DFT results

r2SCAN gives Fe2PtGe in P4/mmm a ρ × λ (worst axis) of 11.9 ×10⁻¹⁶ Ω m² and a degree of transport spin polarisation of 56 %.